First-principles data

[r2SCAN] YRhTe (space group F-43m): total moment μ_tot = 0.00 μB per formula unit
[r2SCAN] KBi2F7 (space group R-3m): net magnetic moment = 0.00 μB/formula unit
[r2SCAN] EuAu2Ge2 (space group #139): total spin moment = 0.00 μB per formula unit
[r2SCAN] Cs4Na2Tl2Pb7 (space group #1): net moment = 0.00 μB/formula unit
[r2SCAN+rVV10] Pa2O5 (space group #46): total spin moment per formula unit = 0.00 μB
[r2SCAN] Cr2Mn4GeSiC2 (space group #38): net magnetic moment = 3.85 μB per formula unit
[r2SCAN+rVV10] Sc3ZrRu2CuCd (space group #12): total magnetic moment = 0.00 μB/formula unit
[r2SCAN] MnAuSi2 (space group #123): total spin moment per formula unit = 0.0 μB